Computed values

At the HSE06+SOC level, free holes in SrYCuTeS₂ (space group Cmcm) shows a S (900 K, doping 1e+18 cm⁻³) of 620 μV K⁻¹, a S (900 K, doping 1e+19 cm⁻³) of 422 μV K⁻¹, a S (900 K, doping 1e+20 cm⁻³) of 226 μV K⁻¹ and a S (900 K, doping 1e+21 cm⁻³) of 61 μV K⁻¹.

According to r2SCAN, Ca3C3Se (space group P3m1) has a valence-band separation E_v1 − E_v2 of 0.00 eV.

At the r2SCAN level, ScB₃O₆ (space group C2) shows an electron effective mass along [100] of 1.7 m₀ and an electron effective mass along [010] of 2.1 m₀.

At the r2SCAN level, LiBeSb (space group P6₃mc) (T/K = 600) shows a κ_lat (a axis) of 3.6 W/(m K), a lattice contribution to the b-axis thermal conductivity of 3.6 W/(m K) and a LTC along the c-axis of 4.2 W/(m K).